Simulation summary

According to r2SCAN+rVV10, Ga4BiAs3 (P-43m, cubic) has a rms displacement along one axis at 0 K (Ga) of 0.044 Å, a rms displacement along one axis at 0 K (Bi) of 0.034 Å and a rms displacement along one axis at 0 K (As) of 0.041 Å.
According to r²SCAN, SrPdSn3 (I4mm, tetragonal) has a rms displacement along one axis at 0 K (Sr) of 0.051 Å, a rms displacement along one axis at 0 K (Pd) of 0.041 Å and a rms displacement along one axis at 0 K (Sn) of 0.041 Å.
According to r²SCAN, MgZrTeO6 (P-31c, trigonal) has a rms displacement along one axis at 0 K (Mg) of 0.057 Å, a rms displacement along one axis at 0 K (Zr) of 0.038 Å, a rms displacement along one axis at 0 K (Te) of 0.029 Å and a rms displacement along one axis at 0 K (O) of 0.054 Å.
At the r²SCAN level, Ag3GeP7 (P21/m, monoclinic) shows a rms displacement along one axis at 0 K (Ag) of 0.044 Å, a rms displacement along one axis at 0 K (Ge) of 0.043 Å and a rms displacement along one axis at 0 K (P) of 0.048 Å.
At the r²SCAN level, GaP shows a rms displacement along one axis at 0 K (Ga) of 0.041 Å and a rms displacement along one axis at 0 K (P) of 0.046 Å.
At the r2SCAN+U level, Cu2CoSiO5 (C2/m) shows a rms displacement along one axis at 0 K (Cu) of 0.042 Å, a rms displacement along one axis at 0 K (Co) of 0.044 Å, a rms displacement along one axis at 0 K (Si) of 0.041 Å and a rms displacement along one axis at 0 K (O) of 0.055 Å.
According to r2SCAN+rVV10, ordered Hg0.125Cd0.875Te (F-43m, cubic) has a rms displacement along one axis at 0 K (Hg) of 0.048 Å, a rms displacement along one axis at 0 K (Cd) of 0.049 Å and a rms displacement along one axis at 0 K (Te) of 0.043 Å.
At the r²SCAN level, Nd3AgSiS7 (P63, hexagonal) shows a rms displacement along one axis at 0 K (Ag) of 0.043 Å, a rms displacement along one axis at 0 K (Nd) of 0.036 Å, a rms displacement along one axis at 0 K (Si) of 0.047 Å and a rms displacement along one axis at 0 K (S) of 0.051 Å.